Calculated properties

PBE segregation energy in McLean's isotherm run on Al–0.23% Ca with a grain size of 45 nm and Σ5(310) grain boundaries finished: intragranular solute concentration = 0.000 at%